Compound  Space group  Method  Elastic stiffness constant C46 [GPa]
AsSeS  P2₁  r2SCAN+rVV10 and r2SCAN  -0.8